Simulation summary

Formula & Symmetry & Functional & Ordinary refractive index at 589 nm & Refractive index n$_c$ at 589 nm \\
\hline
Li$_2$NbBr$_6$ & R$\bar{3}$, no. 148 & r2SCAN+rVV10 shifted to the HSE06 gap & 2.00 & 2.05 \\